Calculated properties

PET-OMAD-S (machine-learned potential) gives InTaC$_{2}$ in P6$_{3}$mc a unit cell volume of 120.6 Å³ and a number of atoms in the cell of 8.
PBE+D3(BJ) gives tetragonal perovskite KNbO$_{3}$ a unit cell volume of 65.25 Å³ and a number of formula units Z of 1.
r²SCAN+U gives Ni$_{2}$WO$_{6}$ in P4$_{2}$/mnm a unit cell volume (18 atoms) of 181.1 Å³ and a volume per atom of 10.06 Å³.
DFT-r2SCAN gives Li$_{6}$NCl$_{3}$ in P$\bar{3}$m1 a unit cell volume of 140.2 Å³ and a number of atoms in the cell of 10.
rev-vdW-DF2 predicts that Hf$_{2}$AsTe$_{4}$Br in Pmm2 has a unit cell volume of 221.4 Å³, a number of formula units Z of 1 and a volume per atom of 27.67 Å³.
rVV10 gives Mo$_{3}$VS$_{8}$ in Pmm2 a unit cell volume (12 atoms) of 219.2 Å³ and a volume per atom of 18.27 Å³.
PET-OMat-S (machine-learned potential) predicts that LaFe$_{2}$BiO$_{6}$ in R32 has a unit cell volume (hexagonal axes, Z = 3) of 372.8 Å³.
OFR2 predicts that ZrCuGe in I4/mmm has a unit cell volume (Z = 4) of 193.0 Å³.
DFT-HSE06 gives Li2AgF6 in P42/mnm a unit cell volume (Z = 2) of 207.2 Å³.
DFT-PBEsol predicts that KBe$_{2}$BO$_{3}$F$_{2}$ in R32 has a unit cell volume (hexagonal axes) of 319.9 Å³ and a number of formula units Z of 3.
DFT-r2SCAN gives Zn4O3S in R3m a unit cell volume (hexagonal axes) of 324.2 Å³ and a number of formula units Z of 3.
DFT-HSE06 gives HfMoN$_{2}$ in P6$_{3}$/mmc a unit cell volume (Z = 2) of 87.12 Å³.
DFT-r2SCAN gives HfTi2O6 in C2/m a unit cell volume (Z = 2) of 206.8 Å³.
DFT-PBEsol predicts that FeCoNi2Pt4 in I4/mmm has a unit cell volume of 208.7 Å³ and a number of formula units Z of 2.
DFT-PBEsol predicts that Ra$_{2}$TlTaO$_{6}$ in Fm$\bar{3}$m has a unit cell volume (Z = 4) of 608.7 Å³.
r²SCAN+D3(BJ) predicts that Sc$_{2}$SnN in R$\bar{3}$m has a unit cell volume (hexagonal axes) of 200.6 Å³, a number of formula units Z of 3 and a volume per atom of 16.72 Å³.